DFT results

[r²SCAN+U] Y2VO5 [C2/c, monoclinic]: volume of the conventional unit cell = 898.6 Å³, number of formula units Z = 8
[rSCAN] Ti2IrAl5 [C222, orthorhombic]: unit cell volume (16 atoms) = 242.3 Å³
[SevenNet-l3i5 (machine-learned potential)] rock-salt SnS: unit cell volume (8 atoms) = 199.7 Å³, volume per atom = 24.96 Å³
[r²SCAN] MgZnS2 [P3m1, trigonal]: cell volume V = 84.51 Å³, number of formula units Z = 1, volume per atom = 21.13 Å³
[GGA-PBEsol] Al4As3Sb [Pmm2]: volume of the unit cell (8 atoms) = 195.2 Å³
[PET-MAD-S 1.6 (machine-learned potential)] Ba2CuO3 [Immm, orthorhombic]: unit cell volume (Z = 2) = 203.7 Å³
[MACE-MPA-0 (machine-learned potential)] Rb2V2Br5Cl [Amm2, orthorhombic] (remark: not the ground state): cell volume V = 635.0 Å³, number of formula units Z = 2
[r²SCAN] SrRhIrGa2 [I-4m2]: unit cell volume = 192.0 Å³, number of formula units Z = 2
[GGA-PBE] WMn [Cmmm, orthorhombic]: volume of the conventional unit cell (Z = 2) = 55.62 Å³, volume per atom = 13.90 Å³
[PET-OMAD-S (machine-learned potential)] tetragonal perovskite SrZrO3: unit cell volume (Z = 4) = 273.6 Å³, volume per atom = 13.68 Å³
[AM05] Pd2CuSn2 [P-3m1, trigonal]: cell volume = 90.37 Å³, number of atoms in the cell = 5
[PET-OMAD-S (machine-learned potential)] Y3ZnGa3Ge2 [P-62m, hexagonal]: volume of the unit cell (9 atoms) = 175.9 Å³
[r²SCAN] Cr2S3 [P-31c]: volume of the unit cell (20 atoms) = 345.8 Å³
[r²SCAN] ScTi3CoPd11 [Amm2]: cell volume = 473.6 Å³, number of formula units Z = 2
[r²SCAN] MgI2O4F4 [C2/m, monoclinic]: unit-cell volume (Z = 2) = 335.1 Å³
[GGA-PBEsol] Cu2GeSe3 [P31m, trigonal]: unit cell volume (Z = 2) = 256.2 Å³, volume per atom = 21.35 Å³
[PBE+D3] K2B4O7 [P-1, triclinic]: cell volume (52 atoms) = 626.6 Å³
[PET-MAD-S 1.6 (machine-learned potential)] AgHgAsS3 [Cc]: volume of the conventional unit cell (24 atoms) = 547.1 Å³
[r²SCAN+rVV10] CdAl2Te4 [I-42m, tetragonal]: volume of the unit cell = 448.0 Å³, number of atoms in the cell = 14
[r²SCAN] In2NP [R3m]: unit cell volume (hexagonal axes) = 487.9 Å³, number of formula units Z = 6, volume per atom = 20.33 Å³
[GGA-PBE] Ta3Mn3Sb2 [Pmm2]: volume of the conventional unit cell = 133.3 Å³, number of atoms in the cell = 8
[PET-MAD-S 1.6 (machine-learned potential)] Sc6Si2C [Fm-3m, cubic]: volume of the unit cell (36 atoms) = 664.1 Å³
[r²SCAN] Be2SiO4 [Cmmm, orthorhombic]: unit cell volume = 102.2 Å³, number of formula units Z = 2
[r²SCAN] Sc6MgRh5 [Immm, orthorhombic]: conventional cell volume (Z = 2) = 414.0 Å³